At the revPBE level, tetragonal HfTiN₂ [#123] (remark: doubtful: it includes the strain energy of another functional's geometry) shows an energy of mixing from TiN and HfN in the Fm-3m structure of 22.21 meV/atom.